DFT results

At the an estimate of the branch point (r2SCAN+rVV10) level, CaCd12F17Te8Tl7 in Imm2 shows an E_CNL − E_V of 0.04 eV.